DFT results

stannite Cu2MnSnS4 by r²SCAN => volume of the unit cell 325.1 Å³, number of atoms in the cell 16, volume per atom 20.32 Å³
monoclinic Ba3AgGa (space group C2/m) by r²SCAN => volume of the unit cell 864.6 Å³, number of atoms in the cell 20
monoclinic SnSb2Se3S (space group P2_1/m) by r2SCAN+rVV10 => volume of the unit cell 1516 Å³, number of formula units Z 8
triclinic MgCr3(SO4)6 (space group P1) by r2SCAN+U => volume of the unit cell (34 atoms) 435.9 Å³
orthorhombic K2PdO2 (space group Immm) by r²SCAN => volume of the unit cell 161.0 Å³, number of formula units Z 2
tetragonal TaPt2Zn (space group I4/mmm) by r²SCAN => volume of the unit cell (Z = 2) 122.5 Å³, volume per atom 15.31 Å³
orthorhombic AuCu4InSn2 (space group Pmm2) by DFT-LDA => volume of the unit cell (8 atoms) 137.2 Å³
trigonal CoPdNi2 (space group P3m1) by MACE-MPA-0 (machine-learned potential) => volume of the unit cell (4 atoms) 49.00 Å³
hexagonal Mg2Cu (space group P6_222) by GGA-PBEsol => volume of the unit cell 317.5 Å³, number of formula units Z 6, volume per atom 17.64 Å³
rhombohedral Sr3Cr2O8 (space group R-3m) by revPBE+D3 => volume of the unit cell (hexagonal axes) 546.8 Å³, number of atoms in the cell 39
triclinic C24H32N2NiO10 (space group P-1) by r2SCAN+rVV10 => volume of the unit cell (Z = 1) 600.3 Å³
monoclinic Pb3(CO3)2F2 (space group C2) by r2SCAN+rVV10 => volume of the unit cell (26 atoms) 370.0 Å³
Ag7Tl3Te4 (space group Pm) by GGA-PBE => volume of the unit cell (14 atoms) 376.2 Å³
tetragonal FePt5 (space group P4/mmm) by MEAM (force field) => volume of the unit cell 87.00 Å³, number of formula units Z 1, volume per atom 14.50 Å³
tetragonal VS2 (space group P4_2/mnm) by MACE-MPA-0 (machine-learned potential) => volume of the unit cell (Z = 2) 103.0 Å³
Ag2HgSiSTe3 (space group Cm) by PBE0-1/3 => volume of the unit cell (16 atoms) 471.9 Å³
cubic Fr2NaInF6 (space group Fm-3m) by r²SCAN => volume of the unit cell 731.5 Å³, number of atoms in the cell 40
orthorhombic TaW (space group Cmmm) by GGA-PBEsol => volume of the unit cell (Z = 2) 65.99 Å³, volume per atom 16.50 Å³
rhombohedral Cd4ZnTe5 (space group R3m) by AM05 => volume of the unit cell (hexagonal axes) 1009 Å³, number of formula units Z 3
rhombohedral VMn3Te8 (space group R-3m) by r2SCAN+rVV10 => volume of the unit cell (hexagonal axes) 971.4 Å³, number of atoms in the cell 36, volume per atom 26.98 Å³
hexagonal Ba3TaSb2As3 (space group P6_3/mcm) by r²SCAN => volume of the unit cell (18 atoms) 567.4 Å³
orthorhombic AuInSe2 (space group Fmm2) by MACE-MPA-0+D3(BJ) (machine-learned potential) => volume of the unit cell (Z = 8) 900.7 Å³
rhombohedral LiTaO3 (space group R-3c) by HSE => volume of the unit cell (hexagonal axes, Z = 6) 317.5 Å³
trigonal La2In2SiGe3 (space group P3m1) by MACE-MPA-0 (machine-learned potential) => volume of the unit cell 199.6 Å³, number of formula units Z 1
trigonal Hg4SSeTe2 (space group P3m1) by DFT-LDA => volume of the unit cell (8 atoms) 244.7 Å³
orthorhombic BaPb4Te5 (space group Immm) by r2SCAN+rVV10 => volume of the unit cell 720.4 Å³, number of formula units Z 2, volume per atom 36.02 Å³
MgSiO3 (space group R3c) by GGA-PBE => volume of the unit cell (hexagonal axes) 260.1 Å³, number of formula units Z 6
InB3N3Sb (space group Pmm2) by PBE+D3(BJ) => volume of the unit cell 156.0 Å³, number of formula units Z 1, volume per atom 19.50 Å³
tetragonal Cd2AsH (space group P4/mmm) by GGA-PBEsol => volume of the unit cell 71.33 Å³, number of atoms in the cell 4
rhombohedral WCu (space group R-3m) by r²SCAN => volume of the unit cell (hexagonal axes, Z = 3) 84.82 Å³
W3MoO12 (space group P4mm) by MACE-MPA-0 (machine-learned potential) => volume of the unit cell 232.0 Å³, number of formula units Z 1
orthorhombic CoPt2 (space group Immm) by r²SCAN => volume of the unit cell (Z = 2) 84.54 Å³